Computed values

Ti4WRh3 in P4/mmm | r2SCAN | permittivity at 633 nm (ε1): -0.83 | permittivity at 633 nm (ε2): 22
Nb7Ru6B8 in P6/m | r2SCAN | permittivity at 633 nm (ε1): 13 | permittivity at 633 nm (ε2): 35
Ba2Pt2GaSn3 in Cm | r2SCAN | permittivity at 633 nm (ε1): 1.3 | permittivity at 633 nm (ε2): 14
Sc5ZrPd4 in P4/mmm | r2SCAN | permittivity at 633 nm (ε1): -6.6 | permittivity at 633 nm (ε2): 10
Zr3Pd2N in Cmmm | r2SCAN | permittivity at 633 nm (ε1): 0.47 | permittivity at 633 nm (ε2): 17
Ru2ZnSn in Fm-3m | r2SCAN | permittivity at 633 nm (ε1): 6.1 | permittivity at 633 nm (ε2): 8.9
YbNi4As2 in P4_2/mnm | r2SCAN | permittivity at 633 nm (ε1): -2.4 | permittivity at 633 nm (ε2): 15
FeCo2AlC in P4/mmm | r2SCAN | permittivity at 633 nm (ε1): 0.36 | permittivity at 633 nm (ε2): 18
YPd3Al2 in P6/mmm | r2SCAN | permittivity at 633 nm (ε1): -6.3 | permittivity at 633 nm (ε2): 11
YMgAgAu in F-43m | r2SCAN | permittivity at 633 nm (ε1): -8.6 | permittivity at 633 nm (ε2): 5.1
Y12Cu6Sn in Im-3 | r2SCAN | permittivity at 633 nm (ε1): 0.84 | permittivity at 633 nm (ε2): 17
CaPd2Sb in Pnma | r2SCAN | permittivity at 633 nm (ε1): 6.0 | permittivity at 633 nm (ε2): 19
Ba3Au2Zn3 in Cmcm | r2SCAN | permittivity at 633 nm (ε1): -9.0 | permittivity at 633 nm (ε2): 10
Sr2PtCuGa4 in Amm2 | r2SCAN | permittivity at 633 nm (ε1): -6.5 | permittivity at 633 nm (ε2): 12
Au6Zn5 in Immm | r2SCAN | permittivity at 633 nm (ε1): -19 | permittivity at 633 nm (ε2): 8.4
Hf2Zr7 in P-62m | r2SCAN | permittivity at 633 nm (ε1): -0.53 | permittivity at 633 nm (ε2): 28